First-principles data

1. ThRhSi3 (I4mm): PBEsol, quasi-harmonic to first order, at constant pressure, with the electrons' part, if any heat capacity at constant pressure at 300 K by PBEsol 114.0 J/(mol K)
2. H-phase Ti2CS: PBEsol, quasi-harmonic to first order, at constant pressure heat capacity at constant pressure at 300 K by PBEsol 78.4 J/(mol K)